Computed values

When monoclinic Ti3Cr9Si4 (space group Pm) is calculated with r²SCAN, the first-neighbor distance r(Cr–Cr) is 2.26 angstrom, the minimum titanium–chromium bond distance d_min is 2.26 angstrom and the minimum chromium–silicon bond distance d_min is 2.52 angstrom. We ran r²SCAN on rhombohedral Mg4Ni3Rh (space group R-3m) and found that its minimum magnesium–nickel bond distance d_min is 2.59 angstrom and its minimum magnesium–rhodium bond distance d_min is 2.63 angstrom.